First-principles data

We ran r²SCAN on CuPd14W (P4/mmm) and found that its ρλ product along the least favorable axis is 14.5 ×10⁻¹⁶ Ω m². When Ba2F2HgTe2 (P-4m2) is calculated with r²SCAN+rVV10 shifted to the HSE06 gap, the RI at 589 nm (polarization ⊥ c) is 2.86 and the refractive index for 589 nm light polarised parallel to the c-axis is 2.64. We ran r²SCAN+rVV10 on GdP2S8Tl3 (P21) and found that its average spin moment per Gd atom including induced moments is 7 μ_B. We ran r²SCAN with HSE06 band edges on Te at the Sb position (TeSb) in α-AgS2Sb (C2/c) (at the chemical potential limit most favorable to the defect) and found that its formation energy (EF = Eg/2) is 0.60 eV. We ran PBEsol+SOC on ZrTaC2 (R-3m) and found that its superconducting gap parameter Δ is 0.41 meV, its superconducting gap spread is 26 %, its London penetration depth λL is 40 nm, its superconducting coherence length is 260 nm, its phonon-enhanced Sommerfeld coefficient is 4.1 mJ/(K² mol of formula units) and its DOS at EF summed over both spin channels is 0.29 per eV per atom. When Ba6SSe4Te (C2/m) is calculated with r²SCAN, the length of lattice vector a is 8.184 Å, the b lattice parameter is 14.18 Å, the cell length c is 8.174 Å, the ρ is 4.823 g/cm³, the mean nearest-neighbour (NN) spacing is 3.277 Å and the ∠(a, c) of the conventional cell is 109.4 degrees. When Br5MnTl2 (Cm) is calculated with r²SCAN+U+rVV10, the formation energy is -0.9 eV atom⁻¹. We ran r²SCAN on Fe2Co3Ge (P-3m1) (at 300 K) and found that its upper cut-off frequency enclosing 50% of the integrated spectral thermal conductivity κ(ω) is 164 1/cm and its upper cut-off frequency enclosing 90% of the integrated spectral thermal conductivity κ(ω) is 237 1/cm. We ran r²SCAN on MgAg3ZnGa (P21/m) and found that its bandwidth of hyperbolic dispersion is 0.00 eV and its mean interband ε″ (800–2500 nm) is 71. We ran r²SCAN+rVV10 on I41/a SrMoO4(001) on R-3c LaAlO3(01-12) and found that its minimum distance across the interface d_min is 2.38 Å. When Ba4O12Ta2TiZn (I41/amd) is calculated with r²SCAN, the formation energy is -3.2 eV atom⁻¹. When Na2BeGeSe3S (P1) is calculated with r²SCAN, the one-third of the trace of the high-frequency dielectric tensor is 5.048 and the zero-frequency electronic refractive index (directional average) is 2.247.